DFT-r2SCAN gives WAu5 (R32) a cell volume per atom of 17.1 Å³/atom.